Within HSE06 with spin–orbit coupling, Cd2SeS [I-42d] is found to have a thermoelectric power of the undoped crystal parallel to the a axis at 900 K of -701 uV/K and a thermopower S (undoped, c direction, 900 K) of -690 uV/K.
Within r²SCAN with spin–orbit coupling, SnTeSe4 [C2/m] (remark: The undoped crystal's own electrons and holes change the coefficient by 10 μV/K or more up to 10¹⁸ per cm³ at 300 K, up to 10¹⁹ at 600 K and up to 10²⁰ at 900 K, and the second set's often at heavier doping and lower temperature too. Those values, of which some even have their sign reversed, hang on the gap, and on giving electrons and holes the same relaxation time. r2SCAN usually makes a gap too narrow. HSE06 gives these bands a gap of 0.47 eV) is found to have an intrinsic Seebeck coefficient at 300 K of -56 uV/K, an intrinsic Seebeck coefficient at 600 K of -41 uV/K and an intrinsic Seebeck coefficient at 900 K of -39 uV/K.
Within HSE06 with spin–orbit coupling, ZnGa2SiAs4 [I-42m] is found to have a thermoelectric power of the undoped crystal parallel to the a axis at 900 K of -441 uV/K and a thermopower S (undoped, c direction, 900 K) of -291 uV/K.
Within r²SCAN with spin–orbit coupling, chalcopyrite AGSe (remark: The undoped crystal's own electrons and holes change the coefficient by 10 μV/K or more up to 10¹⁸ per cm³ at 900 K, and the second set's often at heavier doping and lower temperature too. Those values hang on the gap, and on giving electrons and holes the same relaxation time. r2SCAN usually makes a gap too narrow. HSE06 gives these bands a gap of 1.37 eV) is found to have a thermoelectric power of the undoped crystal parallel to the a axis at 600 K of -514 uV/K, a thermoelectric power of the undoped crystal parallel to the a axis at 900 K of -351 uV/K, a thermopower S (undoped, c direction, 600 K) of -489 uV/K and a thermopower S (undoped, c direction, 900 K) of -357 uV/K.
CdGeAsP [Cc] was studied in HSE06 with spin–orbit coupling, where its intrinsic Seebeck coefficient at 600 K equals -565 uV/K and its intrinsic Seebeck coefficient at 900 K equals -385 uV/K.
SrYAgSe2S [Cmcm] was studied in r²SCAN with spin–orbit coupling, where its thermoelectric power of the undoped crystal parallel to the a axis at 900 K equals -375 uV/K and its thermoelectric power of the undoped crystal parallel to the b axis at 900 K equals -51 uV/K.
Sc2SiS [R-3m] was studied in r²SCAN with spin–orbit coupling (remark: The undoped crystal's own electrons and holes change the coefficient by 10 μV/K or more up to 10²¹ per cm³ at 300 K, up to 10²¹ at 600 K and up to 10²¹ at 900 K, and the second set's often at heavier doping and lower temperature too. Those values, of which some even have their sign reversed, hang on the overlap, and on giving electrons and holes the same relaxation time. r2SCAN can close a real gap. HSE06 gives these bands no gap), where its intrinsic Seebeck coefficient at 300 K equals -5 uV/K, its intrinsic Seebeck coefficient at 600 K equals -11 uV/K and its intrinsic Seebeck coefficient at 900 K equals -16 uV/K.
Within HSE06 with spin–orbit coupling, epsilon-tantalum nitride [P-62m] is found to have a thermoelectric power of the undoped crystal parallel to the a axis at 300 K of 0 uV/K, a thermoelectric power of the undoped crystal parallel to the a axis at 600 K of 0 uV/K, a thermoelectric power of the undoped crystal parallel to the a axis at 900 K of 0 uV/K, a thermopower S (undoped, c direction, 300 K) of -2 uV/K, a thermopower S (undoped, c direction, 600 K) of -4 uV/K and a thermopower S (undoped, c direction, 900 K) of -6 uV/K.
Within HSE06 with spin–orbit coupling, BaYCuTeSe2 [Cmcm] is found to have an intrinsic Seebeck coefficient at 900 K of -43 uV/K.
Within r²SCAN with spin–orbit coupling, YNbPd2Sn2 [Pmn21] (remark: The undoped crystal's own electrons and holes change the coefficient by 10 μV/K or more up to 10¹⁹ per cm³ at 600 K and up to 10²⁰ at 900 K, and the second set's often at heavier doping and lower temperature too. Those values, of which some even have their sign reversed, hang on the gap, and on giving electrons and holes the same relaxation time. HSE06 gives these bands a gap of 0.54 eV) is found to have a thermoelectric power of the undoped crystal parallel to the a axis at 300 K of -212 uV/K, a thermoelectric power of the undoped crystal parallel to the a axis at 600 K of -76 uV/K, a thermoelectric power of the undoped crystal parallel to the a axis at 900 K of -43 uV/K, a thermoelectric power of the undoped crystal parallel to the b axis at 300 K of 276 uV/K, a thermoelectric power of the undoped crystal parallel to the b axis at 600 K of 80 uV/K and a thermoelectric power of the undoped crystal parallel to the b axis at 900 K of 29 uV/K.
Within r²SCAN with spin–orbit coupling, Ca4Bi2Te [I-42d] (remark: The undoped crystal's own electrons and holes change the coefficient by 10 μV/K or more up to 10¹⁸ per cm³ at 900 K, and the second set's often at heavier doping and lower temperature too. Those values hang on the gap, and on giving electrons and holes the same relaxation time. r2SCAN usually makes a gap too narrow. HSE06 gives these bands a gap of 1.19 eV) is found to have a thermoelectric power of the undoped crystal parallel to the a axis at 600 K of 627 uV/K, a thermoelectric power of the undoped crystal parallel to the a axis at 900 K of 436 uV/K, a thermopower S (undoped, c direction, 600 K) of 461 uV/K and a thermopower S (undoped, c direction, 900 K) of 342 uV/K.
BaAuScSe3 [P21/m] was studied in r²SCAN with spin–orbit coupling (remark: The undoped crystal's own electrons and holes change the coefficient by 10 μV/K or more up to 10¹⁹ per cm³ at 600 K and up to 10²⁰ at 900 K, and the second set's often at heavier doping and lower temperature too. Those values, of which some even have their sign reversed, hang on the gap, and on giving electrons and holes the same relaxation time. r2SCAN usually makes a gap too narrow. HSE06 gives these bands a gap of 0.87 eV), where its intrinsic Seebeck coefficient at 300 K equals -48 uV/K, its intrinsic Seebeck coefficient at 600 K equals -61 uV/K and its intrinsic Seebeck coefficient at 900 K equals -70 uV/K.